{"compound": "Li₂SrPuO₆", "space_group": "R3̄", "method": "r2SCAN meta-GGA", "computed Eg^dir [eV]": 0.61, "computed band gap in the presence of spin-orbit coupling [eV]": 0.38}
{"compound": "AgCuHgGeSe₄", "space_group": "I4̄", "method": "r2SCAN+rVV10", "η of the EFG at Ge": 0.00, "zz component of the Se electric-field-gradient tensor in its principal axis system [×10²¹ V/m²]": 26.7, "η of the EFG at Se": 0.61}
{"compound": "Cr₂MoFe", "space_group": "Fm3̄m", "method": "r2SCAN meta-GGA", "remark": "not the ground state; doubtful", "lowest optical-branch frequency at the BZ center (negative for an imaginary mode) [cm-1]": 230.9}
{"compound": "tolovkite (IrSbS)", "system": "(100) slab, top layer SbS, then Ir, from the bulk band edges", "method": "r2SCAN meta-GGA", "E_vac − E_CBM [eV]": 3.89}
{"compound": "LaO₂", "space_group": "P1̄", "system": "T/K = 300", "method": "r2SCAN meta-GGA", "lattice contribution to the thermal conductivity [W/mK]": 3.3, "monoisotopic lattice thermal conductivity [W/mK]": 3.3, "lattice thermal conductivity including grain-boundary scattering (100 nm grains) [W/mK]": 2.5, "lattice contribution to the thermal diffusivity [mm²/s]": 1.6, "volumetric specific heat at constant volume [MJ/(m³ K)]": 2.14}
{"compound": "Ca₆GaN₅", "space_group": "P6₃/mcm", "method": "r2SCAN meta-GGA", "cv at 298 K [J g⁻¹ K⁻¹]": 0.658}
{"compound": "hexagonal HfB₂", "system": "+2.25% biaxial strain in (101̄0), no Poisson relaxation", "method": "PET-MAD-S 1.6 (machine-learned potential)", "remark": "without LO-TO splitting", "highest Γ-point phonon frequency [cm-1]": 750}
{"compound": "Sr₂Ag₂ZrS₅", "space_group": "C2/m", "method": "r2SCAN meta-GGA", "splitting of the top two valence bands [eV]": 0.31}
{"compound": "Pd₅SnP", "space_group": "P4/mmm", "method": "r2SCAN meta-GGA", "DOS at the Fermi level [per eV per atom]": 0.44}
{"compound": "hexagonal V₂AlC(101̄0)/zircon-type HfSiO₄(100)", "method": "r2SCAN+rVV10", "minimum distance across the interface d_min [Å]": 1.81, "dipole-induced potential shift at the interface [eV]": 0.48}
{"compound": "Ba₃SiO", "space_group": "Pnma", "method": "AMSET (on r2SCAN's bands)", "electron mobility in the photodiode [cm²/Vs]": 53.2, "photodiode hole mobility μh [cm²/Vs]": 25.4}
{"compound": "inverse spinel MgIn₂S₄", "space_group": "Imma", "method": "BLYP", "bulk modulus B0 [GPa]": 57}